Simulation summary

When Re2TeMoO12 in P4mm is calculated with DFT (PBEsol), the unit cell volume (Z = 1) is 234.2 Å³. When LuYO3 in Pnma is calculated with r2SCAN meta-GGA, the cell volume (20 atoms) is 269.4 Å³. When wurtzite LiCl is calculated with r2SCAN+rVV10, the unit cell volume is 80.36 Å³, the number of formula units Z is 2 and the volume per atom is 20.09 Å³. When ZnCd3Te4 in P-43m is calculated with PET-MAD-S 1.6+D3(BJ) (machine-learned potential), the cell volume V is 262.0 Å³ and the number of formula units Z is 1.